| formula | symmetry | theory | result |
|---|---|---|---|
| B2Nb2Ru | P4/mbm, #127 | r2SCAN | Nb 4d partial density of states at the Fermi level per eV per Nb atom 0.67; Ru 4d partial density of states at the Fermi level per eV per Ru atom 0.72; B 2p partial density of states at the Fermi level per eV per B atom 0.089 |
| RhZnZr2 | P4/mmm, #123 | r2SCAN | Zr 4d partial density of states at the Fermi level per eV per Zr atom 0.81; Rh 4d partial density of states at the Fermi level per eV per Rh atom 0.67; Zn 3d partial density of states at the Fermi level per eV per Zn atom 0.010 |
| CoNi | Pmma, #51 | r2SCAN | Co 3d partial density of states at the Fermi level per eV per Co atom 0.50; Ni 3d partial density of states at the Fermi level per eV per Ni atom 0.41 |
| SrPd5 | P6/mmm | r2SCAN | Sr 4d partial density of states at the Fermi level per eV per Sr atom 0.18; Pd 4d partial density of states at the Fermi level per eV per Pd atom 0.90 |
| CdDyGa | P-62m, #189 | r2SCAN | Dy 5d partial density of states at the Fermi level per eV per Dy atom 0.25; Cd 4d partial density of states at the Fermi level per eV per Cd atom 0.003; Ga 4s partial density of states at the Fermi level per eV per Ga atom 0.002; Ga 4p partial density of states at the Fermi level per eV per Ga atom 0.076 |
| Ni2MnPtO8 | P2/m | r2SCAN+U | Ni 3d partial density of states at the Fermi level per eV per Ni atom 0.32; Mn 3d partial density of states at the Fermi level per eV per Mn atom 0.16; Pt 5d partial density of states at the Fermi level per eV per Pt atom 0.22; O 2p partial density of states at the Fermi level per eV per O atom 0.27 |
| full-Heusler Co2FeGe | - | r2SCAN | Co 3d partial density of states at the Fermi level per eV per Co atom 0.11; Fe 3d partial density of states at the Fermi level per eV per Fe atom 0.055; Ge 4s partial density of states at the Fermi level per eV per Ge atom 0.034; Ge 4p partial density of states at the Fermi level per eV per Ge atom 0.20 |
| AsNi15Sb4 | P4/mmm, #123 | r2SCAN | Ni 3d partial density of states at the Fermi level per eV per Ni atom 0.94; Sb 5s partial density of states at the Fermi level per eV per Sb atom 0.030; Sb 5p partial density of states at the Fermi level per eV per Sb atom 0.52; As 4s partial density of states at the Fermi level per eV per As atom 0.049; As 4p partial density of states at the Fermi level per eV per As atom 0.53 |
| AgBa3Cu | C2/m, #12 | r2SCAN+rVV10 | Ba 5d partial density of states at the Fermi level per eV per Ba atom 0.97; Cu 3d partial density of states at the Fermi level per eV per Cu atom 0.047; Ag 4d partial density of states at the Fermi level per eV per Ag atom 0.023 |
| Cu2Fe3Pt3 | Immm, #71 | r2SCAN | Fe 3d partial density of states at the Fermi level per eV per Fe atom 0.50; Pt 5d partial density of states at the Fermi level per eV per Pt atom 0.27; Cu 3d partial density of states at the Fermi level per eV per Cu atom 0.12 |
| Mn2Se3 | R-3m | r2SCAN+rVV10 | Mn 3d partial density of states at the Fermi level per eV per Mn atom 0.13; Se 4p partial density of states at the Fermi level per eV per Se atom 0.27 |
| S3Sb16 | R-3m, #166 | r2SCAN+rVV10 | Sb 5s partial density of states at the Fermi level per eV per Sb atom 0.016; Sb 5p partial density of states at the Fermi level per eV per Sb atom 0.097; S 3p partial density of states at the Fermi level per eV per S atom 0.046 |
| CoTi2Zr2 | C2/m, #12 | r2SCAN | Zr 4d partial density of states at the Fermi level per eV per Zr atom 0.98; Ti 3d partial density of states at the Fermi level per eV per Ti atom 1.28; Co 3d partial density of states at the Fermi level per eV per Co atom 0.71 |
| Al10Ru2Y | Cmcm, #63 | r2SCAN | Y 4d partial density of states at the Fermi level per eV per Y atom 0.46; Ru 4d partial density of states at the Fermi level per eV per Ru atom 0.27; Al 3p partial density of states at the Fermi level per eV per Al atom 0.17 |
| Al2GaGe2PdSc3 | Amm2, #38 | r2SCAN | Sc 3d partial density of states at the Fermi level per eV per Sc atom 0.67; Pd 4d partial density of states at the Fermi level per eV per Pd atom 0.24; Ga 4s partial density of states at the Fermi level per eV per Ga atom 0.074; Ga 4p partial density of states at the Fermi level per eV per Ga atom 0.24; Al 3p partial density of states at the Fermi level per eV per Al atom 0.21; Ge 4s partial density of states at the Fermi level per eV per Ge atom 0.029 |
| Ti3V3Ir2 | Pmm2 | r2SCAN | Ti 3d partial density of states at the Fermi level per eV per Ti atom 0.65; V 3d partial density of states at the Fermi level per eV per V atom 0.80; Ir 5d partial density of states at the Fermi level per eV per Ir atom 0.25 |
| WMoCr | P3m1 | r2SCAN | W 5d partial density of states at the Fermi level per eV per W atom 0.28; Mo 4d partial density of states at the Fermi level per eV per Mo atom 0.31; Cr 3d partial density of states at the Fermi level per eV per Cr atom 0.60 |
| Sb10Sr11 | I4/mmm, #139 | r2SCAN+rVV10 | Sr 4d partial density of states at the Fermi level per eV per Sr atom 0.13; Sb 5s partial density of states at the Fermi level per eV per Sb atom 0.023; Sb 5p partial density of states at the Fermi level per eV per Sb atom 0.45 |
| BNi2Rh4Zr2 | I4/mmm, #139 | r2SCAN | Zr 4d partial density of states at the Fermi level per eV per Zr atom 0.10; Ni 3d partial density of states at the Fermi level per eV per Ni atom 0.97; Rh 4d partial density of states at the Fermi level per eV per Rh atom 0.61; B 2p partial density of states at the Fermi level per eV per B atom 0.083 |
| B8Ta3V | P6/mmm, #191 | r2SCAN | Ta 5d partial density of states at the Fermi level per eV per Ta atom 0.58; V 3d partial density of states at the Fermi level per eV per V atom 1.29; B 2p partial density of states at the Fermi level per eV per B atom 0.11 |
| Al16Hf6Rh7 | Fm-3m, #225 | r2SCAN | Hf 5d partial density of states at the Fermi level per eV per Hf atom 1.23; Rh 4d partial density of states at the Fermi level per eV per Rh atom 0.39; Al 3p partial density of states at the Fermi level per eV per Al atom 0.28 |
| Ir4Mg5Sn | C2/m, #12 | r2SCAN | Ir 5d partial density of states at the Fermi level per eV per Ir atom 0.45; Sn 5s partial density of states at the Fermi level per eV per Sn atom 0.042; Sn 5p partial density of states at the Fermi level per eV per Sn atom 0.34 |
| FeLaNSi | P4/nmm, #129 | r2SCAN | La 5d partial density of states at the Fermi level per eV per La atom 0.28; La 4f partial density of states at the Fermi level per eV per La atom 0.052; Fe 3d partial density of states at the Fermi level per eV per Fe atom 0.39; Si 3p partial density of states at the Fermi level per eV per Si atom 0.19; N 2p partial density of states at the Fermi level per eV per N atom 0.066 |
| HfCoNiSn | F-43m | r2SCAN | Hf 5d partial density of states at the Fermi level per eV per Hf atom 0.36; Co 3d partial density of states at the Fermi level per eV per Co atom 0.50; Ni 3d partial density of states at the Fermi level per eV per Ni atom 0.49; Sn 5s partial density of states at the Fermi level per eV per Sn atom 0.013; Sn 5p partial density of states at the Fermi level per eV per Sn atom 0.12 |